Crystal  Space group  Method  Remark  Total spin moment per formula unit [μB]
Pb2ZrFeO6  Fm-3m  r²SCAN  another spin order may be lower  2.0
alpha-Ga2O3  -  HSE06  -  0.00